Calculated properties

r2SCAN run on LiMgCuSn in F-43m, no. 216 finished: electron-phonon coupling parameter = 0.221, 300 K electron mean free path = 20.40 nm
r2SCAN+rVV10 run on TlAg5Te4 in Immm finished: plasma frequency = 2.78 eV, Fermi-surface rms average of vF = 4.90 ×10⁵ m/s, interconnect figure of merit ρλ = 35.1 ×10⁻¹⁶ Ω m², ħω_p,min = 1.63 eV, maximum plasma frequency = 3.52 eV, resistivity scaling figure of merit ρλ for the best axis = 23.7 ×10⁻¹⁶ Ω m²
r2SCAN+rVV10 run on K3MgCd2Cl9 in P-3m1, no. 164 finished: hole effective mass in the ab plane = 2.5 m0, hole effective mass along the c axis = 3.6 m0
HSE06 run on Pb2Mg2SSe3 in P4mm, at 3 GPa finished: average volume per atom = 23 Å³ per atom
r2SCAN run on BaRh3Ge2 in Imma, no. 74, Vac_{Rh}^0 (site 1 of 2), 36-atom cell, from the pure elements (remark: doubtful) finished: formation enthalpy = 1.2 eV
PBEsol run on Mg2NiAl in P63/mmc, +1.5% uniaxial strain along [1-100], other dimensions held finished: D(E) averaged from about 0.2 eV below to about 0.2 eV above EF = 0.364 states/eV per atom, total energy per atom referenced to zero strain = 1.539 meV/atom, axial stress under uniaxial loading (tensile positive) = 1.977 GPa
r2SCAN+rVV10 run on C6H11NO in C2/c finished: CBM effective mass = 2.00 m0
derived from HSE06, and from the study of self-trapping (r2SCAN, with the carrier's self-interaction removed), with any spin-orbit correction run on Cs8(NO2)(N3)7 in P42cm, no. 101 finished: theoretical band gap (including any spin-orbit correction) minus the self-trapped hole level depth = 1.36 eV